crystal & space group & functional & remark & result \\
\hline
TaNbSe & I4mm & rVV10 & - & unit cell volume (Z = 8) 473.4 Å³; volume per atom 19.72 Å³ \\
YRu₂GeSi & Fmm2 & rev-vdW-DF2 & - & unit cell volume 342.5 Å³; number of formula units Z 4 \\
MoWC₂ & P6̄m2 & MACE-MPA-0 (machine-learned potential) & - & unit cell volume 41.05 Å³; number of formula units Z 1; volume per atom 10.26 Å³ \\
Ca3N2 & R-3c & PBEsol & - & unit cell volume (hexagonal axes, Z = 6) 534.1 Å³ \\
CrPt₆Pb & P4/mmm & PBEsol & - & unit cell volume (8 atoms) 125.2 Å³ \\
CdSnI₃Br & Cm & rev-vdW-DF2 & - & unit cell volume (12 atoms) 443.1 Å³ \\
Ga₃PAs₂ & Imm2 & SevenNet-0 (machine-learned potential) & - & unit cell volume (Z = 2) 272.3 Å³; volume per atom 22.69 Å³ \\
ScTi2GaC & P4/mmm & r2SCAN & - & unit cell volume 76.70 Å³; number of formula units Z 1 \\
SbAlNAs & P3m1 & PBE & - & unit cell volume (Z = 1) 84.98 Å³; volume per atom 21.24 Å³ \\
MgBeZn2O4 & I-42m & MACE-MPA-0 (machine-learned potential) & - & unit cell volume 172.3 Å³; number of formula units Z 2 \\
CuAu₆Al & Cmmm & r2SCAN & - & unit cell volume (16 atoms) 264.6 Å³ \\
Zr2PdBi3 & P-4m2 & r2SCAN+SOC & - & unit cell volume 145.6 Å³; number of formula units Z 1 \\
In₂S₃ (indium sulphide) & Cc & PBEsol & - & unit cell volume (Z = 4) 508.1 Å³ \\
Th3P4-type trihafnium tetranitride & - & PBEsol & - & unit cell volume 294.2 Å³; number of atoms in the cell 28 \\
MgScCuZn & F4̄3m & vdW-DF3-opt1 & - & unit cell volume 259.6 Å³; number of atoms in the cell 16; volume per atom 16.22 Å³ \\
BaSiV₂O₈ & P3̄m1 & PBEsol & - & unit cell volume 169.7 Å³; number of formula units Z 1 \\
VNbSiGe & Pmm2 & HSE06 & - & unit cell volume 59.78 Å³; number of formula units Z 1 \\
Ag₂HgCl₂Br₂ & C2 & GFN1-xTB (tight binding) & doubtful: it relaxed to a cell whose proportions differ from the given one's by over 8% & unit cell volume 452.6 Å³; number of formula units Z 2 \\
AlN (aluminium nitride) & P6₃/mmc & LDA & - & unit cell volume 55.99 Å³; number of formula units Z 2 \\
W3MoS8 & P-6m2 & GFN1-xTB (tight binding) & - & unit cell volume 205.7 Å³; number of atoms in the cell 12; volume per atom 17.14 Å³ \\
Ca₃MgZrO₆ & R3̄c & r2SCAN & - & unit cell volume (hexagonal axes) 863.9 Å³; number of formula units Z 6 \\
K₆Fe₂O₅ & Cm & r2SCAN & - & unit cell volume (26 atoms) 515.9 Å³ \\
V4Ir & I4/m & r2SCAN & - & unit cell volume (10 atoms) 132.2 Å³ \\
InScGaAl2N5 & Cm & PBEsol & - & unit cell volume 245.1 Å³; number of formula units Z 2 \\
CuCoS2 & R-3m & r2SCAN+rVV10 & - & unit cell volume (hexagonal axes, 12 atoms) 190.4 Å³ \\
Ti₈Ir₂Ga & C2/m & r2SCAN & - & unit cell volume 348.9 Å³; number of formula units Z 2 \\
TeS₂ (tellurium disulfide) & C2 & rev-vdW-DF2 & doubtful: it relaxed to a cell whose proportions differ from the given one's by over 8% & unit cell volume 153.3 Å³; number of atoms in the cell 6; volume per atom 25.55 Å³ \\
URuPtGaSi & P4/nmm & r2SCAN & - & unit cell volume (10 atoms) 175.6 Å³ \\
Mn₃Co₂ & R3̄m & r2SCAN & - & unit cell volume (hexagonal axes) 184.9 Å³; number of atoms in the cell 15 \\
SrGe₂P₂ & C2/m & rVV10 & - & unit cell volume (Z = 2) 234.3 Å³; volume per atom 23.43 Å³ \\
Au₈NbO₄(AsO₄)₇ & C2 & r2SCAN & - & unit cell volume (96 atoms) 1506 Å³ \\
CdAg2I4 & I-42m & PBEsol & - & unit cell volume 505.3 Å³; number of formula units Z 2 \\